Ta3V [P2/m] / CHGNet 0.3.0 (machine-learned potential) / volume 17 Å³ per atom
orthorhombic HfZrTi₂As₂ [No. 65] / r²SCAN / volume 17 Å³ per atom